DFT results

| Compound | System | Method | Remark | Result |
|---|---|---|---|---|
| amorphous Y₄₀O₆₀ | arsenic substitutional on yttrium (AsY) | DFT-HSE06 | this method missed its lab check; a learned potential made the glass | σ of the vertical level E − E_V over sites, q = +1 → +2 0.53 eV; σ of the vertical level E − E_V over sites, q = +1 → 0 0.56 eV; σ of the vertical level E − E_V over sites, q = -1 → 0 0.24 eV |
| amorphous Al₂₅Si₁₂.₅O₆₂.₅ | carbon substitutional on silicon (CSi) | DFT-HSE06 | this method missed its lab check; a learned potential made the glass; HSE06 spreads holes too much in silica; only 3 of 6 sites gave a value | σ of the vertical level E − E_V over sites, q = -2 → -1 0.72 eV |
| amorphous Si2N2O | electrons trapped by the film itself | DFT-HSE06 | this method missed its lab check in oxides; a learned potential made the glass | σ of the vertical level E − E_V over sites, q = -1 → 0 0.73 eV; σ of the vertical level E − E_V over sites, q = -2 → -1 0.66 eV |
| amorphous Hf₃₃.₃₃O₆₆.₆₇ | tungsten substitutional on hafnium (WHf) | DFT-HSE06 | this method missed its lab check; a learned potential made the glass; only 3 of 6 sites gave a value | σ of the vertical level E − E_V over sites, q = 0 → -1 0.32 eV |
| amorphous Zr₁₈.₁₈Al₁₈.₁₈O₆₃.₆₄ | silicon substitutional on oxygen (SiO) | DFT-HSE06 | this method missed its lab check; a learned potential made the glass; only 3 of 6 sites gave a value | σ of the vertical level E − E_V over sites, q = 0 → -1 0.02 eV; σ of the vertical level E − E_V over sites, q = -1 → -2 0.68 eV |
| amorphous GeO2 | Y on Ge's site | DFT-HSE06 | this method missed its lab check; a learned potential made the glass | σ of the vertical level E − E_V over sites, q = 0 → -1 0.35 eV; σ of the vertical level E − E_V over sites, q = -1 → 0 0.19 eV |
| amorphous Al₄₀O₆₀ | silicon substitutional on oxygen (SiO) | DFT-HSE06 | this method missed its lab check; a learned potential made the glass; only 2 of 6 sites gave a value | σ of the vertical level E − E_V over sites, q = 0 → -1 0.22 eV |
| amorphous Hf₁₆.₆₇Si₁₆.₆₇O₆₆.₆₇ | bismuth substitutional on hafnium (BiHf) | DFT-HSE06 | this method missed its lab check; a learned potential made the glass; only 2 of 6 sites gave a value | σ of the vertical level E − E_V over sites, q = 0 → +1 0.64 eV |
| amorphous Al3O3N | interstitial F | DFT-HSE06 | this method missed its lab check in oxides; a learned potential made the glass; only 3 of 6 sites gave a value | σ of the vertical level E − E_V over sites, q = 0 → -1 0.25 eV |
| amorphous Ta₂₈.₅₇O₇₁.₄₃ | magnesium substitutional on tantalum (MgTa) | DFT-HSE06 | this method missed its lab check; a learned potential made the glass | σ of the vertical level E − E_V over sites, q = -2 → -3 0.18 eV; σ of the vertical level E − E_V over sites, q = -3 → -2 0.13 eV |
| amorphous La2Si2O7 | Pt on Si's site | DFT-HSE06 | this method missed its lab check; a learned potential made the glass; often inside a band | σ of the vertical level E − E_V over sites, q = 0 → +1 0.19 eV; σ of the vertical level E − E_V over sites, q = -2 → -3 0.36 eV |